First-principles data

Compound; Space group; Theory; Remark; Total spin moment [μB per formula unit]
AuLaO4Ru; Pbcm, no. 57; DFT (r2SCAN); -; 0.00
Mg3IrO6; R3; DFT (r2SCAN); the magnetic order is undecided; 0.00
O4TaTi; P2/c, no. 13; DFT-PBEsol; -; 0.98
AlFe3Ni4; I4/mmm, no. 139; DFT (r2SCAN); -; 11.05
Ag2MnI6; Fm-3m; PBEsol+SOC; another spin order may be lower; 3.23
Al4As4CdS; R3m, no. 160; hybrid DFT (HSE06); -; 0.00
CaFe2O4; P-1, no. 2; r²SCAN+U; -; 0.00
Ba2O7Pa2; Fd-3m, no. 227; DFT (r2SCAN); -; 0.00
Ba2NaTe4Tl; I-42m, no. 121; r²SCAN+rVV10; -; 0.00
EuSnS2; Pmc21; r²SCAN+rVV10; the magnetic order is undecided; 0.00
F9NiSn3; Cc, no. 9; r²SCAN+U; -; 0.00
Y6CrGe; Amm2; DFT (r2SCAN); -; 0.00
Br6NiPt; R-3, no. 148; SOGGA; not the ground state; 2.00
Cs3PdSb3Y2; Pmmn, no. 59; r²SCAN+rVV10; -; 0.00
NaNdO6Zr2; Fm-3m, no. 225; LAK; another spin order may be lower; 2.96
AgCo4Ta; F-43m, no. 216; DFT (r2SCAN); another spin order may be lower; 5.80
CaHfN15OY14; Imm2, no. 44; r²SCAN+rVV10; -; 0.00
Gd16ScAl15O47; P1; DFT (r2SCAN); -; 0.00
LaNaO4Zn2; P2_1/c, no. 14; DFT (r2SCAN); -; 0.00
PtS2Se4V2; P3m1, no. 156; GAM; another spin order may be lower; 2.25
BaO6RhSc; P312, no. 149; BLYP; another spin order may be lower; 1.98
CoRhSnTi; F-43m, no. 216; DFT (r2SCAN); -; 2.0
AsInLiPZn; Pmm2, no. 25; DFT (r2SCAN); -; 0.00
CdPbPo2; P3m1, no. 156; r²SCAN+rVV10; -; 0.00
IO6RuSr2; P-1, no. 2; DFT (r2SCAN); the magnetic order is undecided; 1.0
NaRu3Si2; P6/mmm, no. 191; DFT-PBEsol; another spin order may be lower; 1.40
CaHfLuN3; P3_112, no. 151; DFT (r2SCAN); -; 0.00
Mn2AlSi2; P-3m1; r²SCAN+rVV10; not the ground state; 4.58
NiHf2S4; P-1; DFT (r2SCAN); -; 0.00
B6Gd; Pm-3m, no. 221; revPBE+D3; in its own antiferromagnetic order; 0.00
GeSiTe3; R-3, no. 148; hybrid DFT (HSE06); -; 0.00
BiGa3O6; Pnma, no. 62; r²SCAN+rVV10; -; 0.00